GGA-PBE run on Nd2Fe12As4P3 [P-6] finished: cell volume V (21 atoms) = 280.3 Å³
r2SCAN+rVV10 run on TlBiBr₄ [C2/c, no. 15] finished: cell volume V = 894.5 Å³, number of formula units Z = 4, volume per atom = 37.27 Å³
MACE-MPA-0 (machine-learned potential) run on PdNiGe₂ [Pmn2₁, no. 31] finished: cell volume V = 121.2 Å³, number of formula units Z = 2
PET-MAD-S 1.6 (machine-learned potential) run on SrMg₄Ag₂ [P4₂/mnm, no. 136] finished: cell volume V = 332.1 Å³, number of atoms in the cell = 14
GGA-PBEsol run on NiAl₂ [Cmmm, no. 65] finished: cell volume V = 156.5 Å³, number of formula units Z = 4
MACE-MPA-0 (machine-learned potential) run on Sr₂MgIrO₆ [Fm-3m, no. 225] finished: cell volume V (Z = 4) = 508.1 Å³
r2SCAN+SOC run on WMo₂Si₆ [Fmmm, no. 69] finished: cell volume V (36 atoms) = 481.6 Å³
r²SCAN run on V16Si7CO56 [R-3] finished: cell volume V (hexagonal axes, Z = 3) = 3173 Å³